{"formula": "LiHg2Al2", "sg": "P4/nmm", "xc": "SevenNet-l3i5 (machine-learned potential)", "cell volume V [Å³]": 216.6, "number of formula units Z": 2}
{"formula": "Mg3Al2S6", "sg": "R3", "xc": "PET-OMAD-S (machine-learned potential)", "cell volume (hexagonal axes, Z = 3) [Å³]": 749.4, "volume per atom [Å³]": 22.71}
{"formula": "tetragonal Hf2VPt9", "sg": "P4/mmm", "xc": "r2SCAN", "cell volume V (12 atoms) [Å³]": 188.4}
{"formula": "Ba2N2F", "sg": "C2/c", "xc": "r2SCAN", "unit-cell volume (20 atoms) [Å³]": 396.3}
{"formula": "tetragonal Tl4InI5", "sg": "I4/m", "xc": "r2SCAN+rVV10", "unit-cell volume (Z = 2) [Å³]": 836.0}
{"formula": "tetragonal RbCs2TeH", "sg": "P4/mmm", "xc": "PBEsol", "conventional cell volume [Å³]": 186.5, "number of atoms in the cell": 5, "volume per atom [Å³]": 37.29}
{"formula": "monoclinic Li5SbO5", "sg": "C2/m", "xc": "r2SCAN", "unit cell volume [Å³]": 211.6, "number of formula units Z": 2}
{"formula": "Ir", "xc": "PBE", "volume of the unit cell (4 atoms) [Å³]": 57.83}